Simulation summary

r2SCAN predicts that LaCoGa (C2/m) has a plasma frequency of 2.25 eV, a rms Fermi velocity of 2.59 ×10⁵ m/s, a resistivity times mean free path of 27.9 ×10⁻¹⁶ Ω m², a lowest plasma frequency of 2.02 eV, a highest plasma frequency of 2.55 eV and a resistivity times mean free path along best axis of 24.3 ×10⁻¹⁶ Ω m².

HSE06 predicts that Na2SnOsO6 (R3) has a calculated band gap of 1.82 eV.